Calculated properties

Ca3In2O6 [Pmc21]; HSE06; calculated smallest direct gap 3.81 eV
CsNa₃O₄Ti [P1̄]; HSE06; calculated smallest direct gap 5.25 eV; calculated E_gap with SO coupling 5.13 eV
F₅O₂Pb₂V [P1̄]; HSE06; calculated smallest direct gap 3.94 eV; calculated E_gap with SO coupling 3.83 eV; calculated minimum vertical band gap in the presence of SOC 3.90 eV
lithium dihydrogen phosphate (LiH₂PO₄) [Pna2₁]; HSE06; calculated smallest direct gap 7.55 eV; calculated E_gap with SO coupling 7.55 eV
cubic perovskite cesium calcium chloride [Pm3̄m], on the r2SCAN+rVV10 structure; QSGW; calculated smallest direct gap 9.92 eV
MgHgSe2 [C2/m]; HSE06; calculated smallest direct gap 2.13 eV; calculated E_gap with SO coupling 1.68 eV; calculated minimum vertical band gap in the presence of SOC 2.10 eV
Bi₃FeO₇ [P2₁]; r2SCAN+U; calculated smallest direct gap 0.81 eV
BiCl₆LiNa₂ [R3]; HSE06; calculated smallest direct gap 5.08 eV; calculated E_gap with SO coupling 3.78 eV; calculated minimum vertical band gap in the presence of SOC 3.96 eV
C6H8CdN10O4 [C2/c]; HSE06; calculated smallest direct gap 5.75 eV; calculated E_gap with SO coupling 5.72 eV
Al₂S₅V₂ [R3m]; HSE06; calculated smallest direct gap 1.84 eV
YAl3O6 [C2/c]; HSE06; calculated smallest direct gap 6.54 eV; calculated E_gap with SO coupling 6.25 eV
Mn₂O₁₁Si₄ [P1̄]; r2SCAN+U; calculated smallest direct gap 2.35 eV
AlSiCN [Pca21]; HSE06; calculated smallest direct gap 4.34 eV
CsP₂S₂Se₅Y [C2]; r2SCAN+rVV10; calculated smallest direct gap 1.79 eV
O₉RhSe₃ [Cc]; HSE06; calculated smallest direct gap 1.46 eV
C₉H₁₃NO₂S [P2₁]; HSE06; calculated smallest direct gap 5.03 eV; calculated E_gap with SO coupling 5.03 eV